DFT results

[r²SCAN] KAlTe2 in I4/mcm, No. 140: magnetic moment = 0.00 μB per formula unit
[GGA-PBE] AuVO4 in C2/c: magnetic moment = 0.00 μB per formula unit
[r²SCAN] HfTaMo2C4 in R-3m, No. 166: magnetic moment = 0.00 μB per formula unit
[revPBE] RuIr in Cmmm, No. 65 (remark: another spin order may be lower): magnetic moment = 0.86 μB per formula unit